| Crystal | Space group | System | Functional | Remark | Result |
|---|---|---|---|---|---|
| 2H-MoS2 | P63/mmc | Br on S's site | HSE06 | - | emission width at 300 K (hole capture at charge 0) 0.25 eV |
| Zn2Sn2As3P | C2 | oxygen incorporated on the arsenic sublattice, site 4c at 0.25 0.74 0.78 | r²SCAN+rVV10 with HSE06 band edges | further charges may be stable | emission width at 300 K (electron capture at charge +1) 0.27 eV |
| Li4InAsO6 | C2 | hydrogen interstitial | r²SCAN with HSE06 band edges | - | emission width at 300 K (hole capture at charge -1) 0.77 eV |
| In3GaO6 | Ia-3 | magnesium incorporated on the gallium sublattice | r²SCAN with HSE06 band edges | further charges may be stable | emission width at 300 K (electron capture at charge 0) 0.52 eV |
| Al4SiC4 | P63mc | interstitial C | r²SCAN with HSE06 band edges | further charges may be stable | emission width at 300 K (hole capture at charge 0) 0.49 eV |
| KAu(IO3)4 | C2 | chlorine incorporated on the oxygen sublattice, site 4c at 0.12 0.82 0.4 | r²SCAN with HSE06 band edges | - | emission width at 300 K (hole capture at charge 0) 0.69 eV |
| In2Se2S | I41md | S on In's site | r²SCAN+rVV10 with HSE06 band edges | From another starting structure this defect rearranged the whole cell, so a lower form exists, its energies are upper limits, and its levels may be wrong | emission width at 300 K (electron capture at charge 0) 0.37 eV |
| tetragonal SiS2 | I-42d | phosphorus incorporated on the silicon sublattice | r²SCAN with HSE06 band edges | - | emission width at 300 K (hole capture at charge 0) 0.61 eV |
| ScIn(BO3)2 | R-3 | Mg on In's site | r²SCAN with HSE06 band edges | further charges may be stable | emission width at 300 K (electron capture at charge 0) 0.82 eV |
| BaZnP2O7 | P-1 | aluminum incorporated on the zinc sublattice | r²SCAN with HSE06 band edges | - | emission width at 300 K (hole capture at charge 0) 0.87 eV |
| YB3O6 | Ibam | fluorine incorporated on the oxygen sublattice, site 8j at 0.07 0.16 0 | r²SCAN with HSE06 band edges | - | emission width at 300 K (hole capture at charge -1) 1.12 eV |
| BaZn(BO3)F | P-6 | chlorine incorporated on the oxygen sublattice | r²SCAN with HSE06 band edges | - | emission width at 300 K (hole capture at charge 0) 1.08 eV |
| löllingite (FeAs2) | - | missing arsenic atom | r²SCAN with HSE06 band edges | further charges may be stable | emission width at 300 K (electron capture at charge +2) 0.19 eV |
| HfSnO4 | Cmmm | missing oxygen atom, site 4i at 0 0.31 0 | r²SCAN with HSE06 band edges | - | emission width at 300 K (hole capture at charge +1) 0.63 eV |
| normal spinel Mg2TiO4 | - | oxygen self-interstitial | r²SCAN with HSE06 band edges | - | emission width at 300 K (electron capture at charge -1) 0.75 eV |
| pirquitasite (Ag2ZnSnS4) | I-4 | nitrogen incorporated on the sulfur sublattice | r²SCAN with HSE06 band edges | - | emission width at 300 K (electron capture at charge 0) 0.24 eV |
| Mg2Zn3SeS4 | I-4m2 | lithium incorporated on the magnesium sublattice | r²SCAN with HSE06 band edges | further charges may be stable | emission width at 300 K (electron capture at charge 0) 0.43 eV |
| CaGeO3 | P-1 | antimony incorporated on the germanium sublattice, site 2i at 0.15 0.91 0.22 | r²SCAN with HSE06 band edges | further charges may be stable | emission width at 300 K (hole capture at charge -1) 0.70 eV |
| Ga7BN8 | Cm | interstitial Ga | HSE06 | further charges may be stable | emission width at 300 K (hole capture at charge +2) 0.82 eV |
| orthorhombic-I ZrO2 | Pbca | sulfur incorporated on the oxygen sublattice, site 8c at 0.13 0.71 0.37 | r²SCAN with HSE06 band edges | further charges may be stable | emission width at 300 K (electron capture at charge +2) 0.88 eV |
| HfSiO4 | I41/amd | aluminum interstitial | DD-RSH-CAM | - | emission width at 300 K (hole capture at charge 0) 0.70 eV |
| w-AlN | - | yttrium incorporated on the aluminum sublattice | r²SCAN with HSE06 band edges | - | emission width at 300 K (electron capture at charge +1) 0.55 eV |
| Cu2InBSe4 | I-4 | tin incorporated on the indium sublattice | r²SCAN with HSE06 band edges | - | emission width at 300 K (hole capture at charge 0) 0.29 eV |
| Ba2InNbO6 | Fm-3m | K on Ba's site | r²SCAN with HSE06 band edges | - | emission width at 300 K (electron capture at charge 0) 0.62 eV |
| Zn2As2O7 | C2/c | Si on As's site, site 8f at 0.24 0.02 0.54 | r²SCAN with HSE06 band edges | further charges may be stable | emission width at 300 K (electron capture at charge 0) 0.73 eV |
| alpha-GeTe | R3m | aluminum incorporated on the germanium sublattice | r²SCAN+rVV10 with HSE06 band edges | - | emission width at 300 K (hole capture at charge -1) 0.17 eV |
| orthorhombic BeSiN2 | - | silicon-on-beryllium antisite | r²SCAN with HSE06 band edges | further charges may be stable | emission width at 300 K (hole capture at charge 0) 0.95 eV |
| β-Ga2O3 | - | chromium incorporated on the gallium sublattice, site 4i at 0.34 0 0.19 | HSE06 | - | emission width at 300 K (electron capture at charge +1) 0.71 eV |
| BaSr3O4 | Cmmm | interstitial Sr | r²SCAN with HSE06 band edges | further charges may be stable | emission width at 300 K (hole capture at charge +1) 0.55 eV |
| double perovskite Sr2SmSbO6 | - | missing oxygen atom, site 4e at 0.18 0.03 0.27 | r²SCAN with HSE06 band edges | further charges may be stable | emission width at 300 K (electron capture at charge +2) 0.71 eV |
| MgZnS2 | Pmc21 | missing sulfur atom, site 2a at 0 0.17 0.39 | r²SCAN with HSE06 band edges | - | emission width at 300 K (hole capture at charge 0) 0.61 eV |
| AgZnVO4 | I-4 | vanadium-on-zinc antisite | r²SCAN with HSE06 band edges | further charges may be stable | emission width at 300 K (electron capture at charge +2) 0.55 eV |